Computed values

EuSc2Te4 (space group P2/m) by r²SCAN+rVV10 -> states at the Fermi level per eV per atom of its element (Eu 5d) 0.023, states at the Fermi level per eV per atom of its element (Eu 4f) 1.02, states at the Fermi level per eV per atom of its element (Sc 3d) 0.031, states at the Fermi level per eV per atom of its element (Te 5s) 0.00, states at the Fermi level per eV per atom of its element (Te 5p) 0.016